Computed values

- Al3PtRh2 (P4/mmm): SevenNet-0 (machine-learned potential) volume per atom 13.9 Å³ per atom
- Al6Cu5Pt (Immm): DFT-r2SCAN absorptive part of the interband relative permittivity at 3 eV 14, absorptive part of the interband relative permittivity at 5 eV 5.6
- (31-2)-oriented SbSe2 surface (C2/m), top layer Se, then Se, Se and SbSe: r2SCAN+rVV10 surface formation energy 0.34 J/m²
- Am2GeMoO8 (I-4): DFT-r2SCAN VBM offset between the two spin channels 1.85 eV, opposite-spin conduction band edge above the CBM 0.92 eV